(110)-oriented alpha-tungsten silicide surface | RPBE (remark: on (110), C next to W, O to Si and W) | final-state energy E_FS for CO2 dissociation (adjacent fragments, RPBE) -1.68 eV